Simulation summary

crystal	symmetry	theory	remark	result
Mo<sub>2</sub>N (dimolybdenum nitride)	P6<sub>3</sub>/mmc	DFT (r2SCAN)	-	maximum phonon frequency 590 cm^-1; phonon band center 304 cm^-1; first-moment Debye temperature 583 K; widest phononic band gap 117 cm^-1; energy of zero-point lattice vibrations 56.6 meV per atom; c<sub>V</sub>(298 K) 0.298 kJ/(kg K)
La<sub>2</sub>MnGaO<sub>6</sub>	P2<sub>1</sub>/c	r2SCAN+U	-	maximum phonon frequency 697 cm^-1; phonon band center 311 cm^-1; first-moment Debye temperature 597 K; widest phononic band gap 0 cm^-1; energy of zero-point lattice vibrations 57.9 meV per atom; c<sub>V</sub>(298 K) 0.405 kJ/(kg K)
ludwigite-type Ni<sub>2</sub>GaO<sub>2</sub>(BO<sub>3</sub>)	-	r2SCAN+U	-	maximum phonon frequency 1362 cm^-1; highest zone-center longitudinal optical phonon frequency 1361 cm^-1; phonon band center 459 cm^-1; first-moment Debye temperature 881 K; widest phononic band gap 249 cm^-1; energy of zero-point lattice vibrations 85.4 meV per atom
FeRh<sub>2</sub>Se<sub>4</sub>	C2/m	DFT (r2SCAN)	may be too low, without LO-TO splitting	maximum phonon frequency 244 cm^-1
perovskite-type rubidium niobate	Amm2	DFT (r2SCAN)	-	maximum phonon frequency 872 cm^-1; highest zone-center longitudinal optical phonon frequency 798 cm^-1; phonon band center 324 cm^-1; first-moment Debye temperature 622 K; widest phononic band gap 59 cm^-1; energy of zero-point lattice vibrations 60.3 meV per atom
FeTi4(PO4)6	P-1	r2SCAN+U	-	maximum phonon frequency 1287 cm^-1; highest zone-center longitudinal optical phonon frequency 1282 cm^-1; phonon band center 502 cm^-1; first-moment Debye temperature 963 K; widest phononic band gap 248 cm^-1; energy of zero-point lattice vibrations 93.4 meV per atom
Tl<sub>2</sub>Pt(CN)<sub>4</sub>	P2<sub>1</sub>/c	DFT (r2SCAN)	-	maximum phonon frequency 2210 cm^-1; phonon band center 467 cm^-1; first-moment Debye temperature 896 K; widest phononic band gap 1638 cm^-1; energy of zero-point lattice vibrations 86.9 meV per atom; c<sub>V</sub>(298 K) 0.294 kJ/(kg K)
CuNiAuO<sub>4</sub>	Imma	r2SCAN+U	may be too low, without LO-TO splitting	maximum phonon frequency 572 cm^-1
ZnSnF4	P-1	DFT (r2SCAN)	-	maximum phonon frequency 504 cm^-1; highest zone-center longitudinal optical phonon frequency 502 cm^-1; phonon band center 219 cm^-1; first-moment Debye temperature 420 K; widest phononic band gap 0 cm^-1; energy of zero-point lattice vibrations 40.7 meV per atom
Na<sub>4</sub>Cd<sub>2</sub>Si<sub>3</sub>O<sub>10</sub>	C2/c	DFT (r2SCAN)	-	maximum phonon frequency 1071 cm^-1; highest zone-center longitudinal optical phonon frequency 1071 cm^-1; phonon band center 399 cm^-1; first-moment Debye temperature 765 K; widest phononic band gap 127 cm^-1; energy of zero-point lattice vibrations 74.1 meV per atom
Pd2NdSi2	I4/mmm	DFT (r2SCAN)	-	maximum phonon frequency 401 cm^-1; phonon band center 184 cm^-1; first-moment Debye temperature 354 K; widest phononic band gap 83 cm^-1; energy of zero-point lattice vibrations 34.3 meV per atom; c<sub>V</sub>(298 K) 0.279 kJ/(kg K)
LaScTeO6	P-31c	DFT (r2SCAN)	-	maximum phonon frequency 726 cm^-1; highest zone-center longitudinal optical phonon frequency 726 cm^-1; phonon band center 365 cm^-1; first-moment Debye temperature 700 K; widest phononic band gap 32 cm^-1; energy of zero-point lattice vibrations 67.9 meV per atom